HfNiSi (#62) / r²SCAN, harmonic / upper bound of the lowest-frequency phonon gap divided by its lower bound (r²SCAN calculation, 1 without a gap): 1.49 / zero-point vibrational energy (ZPVE) from the r2SCAN meta-GGA: 42.0 meV/atom / vibrational contribution to the entropy at 298 K using the r²SCAN functional: 82.2 J/(mol K)
Ta2CP (#194) / r²SCAN, harmonic / upper bound of the lowest-frequency phonon gap divided by its lower bound (r²SCAN calculation, 1 without a gap): 1.51 / zero-point vibrational energy (ZPVE) from the r2SCAN meta-GGA: 56.8 meV/atom / vibrational contribution to the entropy at 298 K using the r²SCAN functional: 93.6 J/(mol K)
TaB (Cmcm) / r²SCAN, harmonic / upper bound of the lowest-frequency phonon gap divided by its lower bound (r²SCAN calculation, 1 without a gap): 2.09 / zero-point vibrational energy (ZPVE) from the r2SCAN meta-GGA: 70.1 meV/atom / vibrational contribution to the entropy at 298 K using the r²SCAN functional: 37.0 J/(mol K)
LuTaN2 (#194) / r²SCAN, harmonic / upper bound of the lowest-frequency phonon gap divided by its lower bound (r²SCAN calculation, 1 without a gap): 2.19 / zero-point vibrational energy (ZPVE) from the r2SCAN meta-GGA: 66.7 meV/atom / vibrational contribution to the entropy at 298 K using the r²SCAN functional: 79.6 J/(mol K)